Calculated properties

[r2SCAN+rVV10] orthorhombic HgAlS2 [Amm2, No. 38]: theoretical band gap = 1.99 eV
[DFT-HSE06] orthorhombic BaZr2O5 [Cmmm, No. 65]: net magnetic moment = 0.00 μB per atom
[DFT (LDA)] CdTe, +1% biaxial strain in the (001) plane: energy relative to the unstrained cell = 0.817 meV/atom, mean in-plane stress, positive in tension = 0.437 GPa
[DFT-r2SCAN] α-ThC2: density = 9.05 g/cm³, energy above competing phases = -77 meV/atom, cohesive energy = 7.45 eV/atom, states at Fermi level = 0.34 per eV per atom [measured: density = 8.96 g/cm³ (monoclinic), cohesive energy = 7.35 eV per atom (monoclinic, atomization energy from thermochemical data at 298 K)]